Simulation summary

r2SCAN+rVV10 shifted to the HSE06 gap predicts that RuTlBrCl6 (P1, triclinic) has a calculated onset energy in excess of the band gap Eg of 0.06 eV, a direct absorption onset at α = 10 μm⁻¹ of 1.71 eV, an absorption coefficient at 589 nm from direct transitions of 0.80 per μm and an ideal PCE at 0.5 μm absorber thickness (direct transitions only) of 26.7 %.
HSE06 gives Cd5SSeTe3 (R3m) (+1.6% uniaxial strain along [0001]) a lowest Γ-point phonon frequency excluding acoustic modes (imaginary reported as negative) of 22.83 cm⁻¹.
r2SCAN with the coupling to phonons gives Ir3Nb2Zr3 (P6_3/mcm, hexagonal) a linear specific heat coefficient at the r2SCAN level of 23.58 mJ/(mol K²).
SevenNet-0 (machine-learned potential) gives RbNaRuF6 (P312) a lowest Γ-point phonon frequency excluding acoustic modes (imaginary reported as negative) of 45.78 cm⁻¹.
r2SCAN gives In2Zr9Hf (P4/mmm, tetragonal) an absorptive part of the interband relative permittivity at 0.5 eV of 87, an absorptive part of the interband relative permittivity at 0.75 eV of 72, an absorptive part of the interband relative permittivity at 1 eV of 52, an absorptive part of the interband relative permittivity at 1.25 eV of 45, an absorptive part of the interband relative permittivity at 1.5 eV of 30 and an absorptive part of the interband relative permittivity at 2 eV of 21.
HSE06 gives V3CeCs2F12 (R-3m, rhombohedral) a calculated energy gap of 0.10 eV.
r2SCAN with HSE06 band edges predicts that Se vacancy in Na2PtSe2 (Cmc21) (site 4a at 0 0.05 0.26) (remark: further charges may be stable) has a zero-phonon transition energy for hole capture by the q = -1 defect of 1.62 eV, a Franck–Condon shift for hole capture at charge -1 of 0.36 eV, a mean phonon energy Eph for capture of a hole by the -1 charge state of 17 meV, a lower-bound estimate of the Huang–Rhys parameter S for hole trapping in charge state -1 of 20.9, a classical barrier for nonradiative hole capture in charge state -1 of 1.11 eV and an emission peak energy for radiative hole capture in charge state -1 of 1.27 eV.
r2SCAN+rVV10 predicts that the Ir (111)/NaCl (110) (rock salt structure) interface (remark: this method failed a lab check: a work of adhesion's change between two substrates) has a work of separation (WoS) of 0.63 J/m2, a work of adhesion (lesser of the work of separation and twice the metal surface energy) of 0.63 J/m2 and a wetting angle θ of 142 deg.
HSE06 predicts that a Cl interstitial in Al-N glass (50 at.% N, balance Al) (average over sites, Fermi level at the valence band maximum, referenced to the Cl2 molecule) (remark: this method failed its lab check in oxides; a learned potential made the glass) has an E_form for charge state +1 of 0.82 eV, an E_form for charge state 0 of 1.95 eV and an E_form for charge state -1 of 3.12 eV.
r2SCAN predicts that La3Pt4 (R-3) has a one-dimensional r.m.s. amplitude of vibration of lanthanum atoms at 0 K of 0.038 Å and a one-dimensional r.m.s. amplitude of vibration of platinum atoms at 0 K of 0.039 Å.
r2SCAN gives PtCa2Ge3 (Fmmm, orthorhombic) a C_abs/V of a small sphere in water (400–700 nm) of 12 μm²/μm³ and a C_abs/V of a small sphere in water (700–1350 nm) of 8.5 μm²/μm³.
r2SCAN+rVV10 predicts that Sn3SeS3 (P2_1/m, monoclinic) (at T = 300 K) has a lattice thermal conductivity along the b axis of 1.8 W/mK.
PBEsol predicts that zircon-type lutetium orthovanadate (ε_[110] = -1%, uniaxial) has a lowest Γ-point phonon frequency excluding acoustic modes (imaginary reported as negative) of 90.22 cm⁻¹, a mean electronic dielectric constant ε∞ of 4.501 and a static refractive index n(0) averaged over directions of 2.122.
r2SCAN predicts that Rh8Fe5Si3 (Pm-3m, cubic) has a ΔHf of -0.46 eV atom⁻¹.
HSE06 predicts that NbAgCo4 (F-43m) (remark: doubtful: the run may have ended in a false, metastable or unconverged electronic or spin state; without LO-TO splitting) has a maximum zone-center phonon frequency (no LO-TO splitting) of 351 cm⁻¹.
HSE06 gives Li2CuO2 (C2/m) a high-frequency dielectric constant of 3.62, a refractive index of 1.90, a refractive index anisotropy (Δn) of 0.305, a sub-bandgap reflectance of 0.097 and an electronic part of the polarisability (αel) of 5.08 Å³ per formula unit.
r2SCAN predicts that ZrGeSb (P4/nmm, tetragonal) has a cell volume per atom of 21.2 Å^3/atom.
r2SCAN+D4 gives InAl3P2Bi2 (Amm2) (remark: doubtful: it includes the strain energy of another functional's geometry) a ΔHf of -0.18 eV atom⁻¹.
r2SCAN+rVV10 and r2SCAN predicts that Sm2BaSe4 (Pnma, orthorhombic) has a Fröhlich coupling constant α for electrons of 1.63, an Eb (electron polaron) of 40 meV, an effective mass of the electron polaron of 0.69 m_0, a valence-band Fröhlich constant of 2.16, a hole polaron binding energy of 54 meV and a mean polar LO phonon energy of 24 meV.
r2SCAN predicts that TaRbN2(112) (I-42d, tetragonal) (remark: may be polar) has a surface energy σ of 1.72 J/m2.
r2SCAN+rVV10 predicts that MgCa5Br12 (C2/m, monoclinic) has a ΔHf of -2.19 eV atom⁻¹.
r2SCAN predicts that In7Au2Sr3 (R-3m, rhombohedral) has a C_abs/V of a small sphere in water (400–700 nm) of 18 μm²/μm³ and a C_abs/V of a small sphere in water (700–1350 nm) of 3.9 μm²/μm³.
r2SCAN gives RhCdHoO4 (Imma, orthorhombic) an energy separation between the two highest valence bands of 0.02 eV.
HSE06 gives Fe5MgO9 (P-1, triclinic) a calculated energy gap of 1.75 eV.
r2SCAN+rVV10 gives the (112) surface of Cu2ZnSiTe2Se2 (Fmm2) a surface energy σ of 0.53 J/m2.
r2SCAN gives NaCuSO4F (C2/c, monoclinic) a phonon free energy Fph(50 K) of 78 meV/atom, a phonon free energy Fph(100 K) of 76 meV/atom, a phonon free energy Fph(200 K) of 64 meV/atom, a phonon free energy Fph(298 K) of 46 meV/atom, a phonon free energy Fph(600 K) of -44 meV/atom and a phonon free energy Fph(1000 K) of -217 meV/atom.
r2SCAN predicts that IrZnIn2 (P63/mmc) has a single-crystal elastic constant C11 of 200 GPa, a single-crystal elastic constant C12 of 125 GPa, a single-crystal elastic constant C13 of 70.7 GPa, a single-crystal elastic constant C33 of 234 GPa and a single-crystal elastic constant C44 of 43.6 GPa.
r2SCAN gives ZnMg4Ba(101) (Pmma, orthorhombic) (top layer a half-occupied layer of Mg, then Ba) an outward displacement of the outermost Mg atoms relative to the slab centre of -0.18 Å.
PET-OMAD-S (machine-learned potential) predicts that HfAg3NaSe4 (P-43m, cubic) has a lowest Γ-point phonon frequency excluding acoustic modes (imaginary reported as negative) of 34.90 cm⁻¹.
r2SCAN gives Zn4RuZr (F-43m, cubic) an average Bader charge of Zr of 1.59 e, an average Bader charge of Ru of -0.84 e and an average Bader charge of Zn of -0.19 e.
r2SCAN + SOC gives conduction electrons in GaTeCl (Pnnm, orthorhombic) a thermopower S with 1e+18 carriers/cm³ at 900 K of -713 uV/K, a thermopower S with 1e+19 carriers/cm³ at 900 K of -515 uV/K, a thermopower S with 1e+20 carriers/cm³ at 900 K of -319 uV/K and a thermopower S with 1e+21 carriers/cm³ at 900 K of -140 uV/K.
r2SCAN+rVV10 gives Cd4Te3Se(001) (Pmm2, orthorhombic) (top layer a half-occupied layer of Cd, then TeSe, from the bulk band edges) a surface IP of 5.37 eV.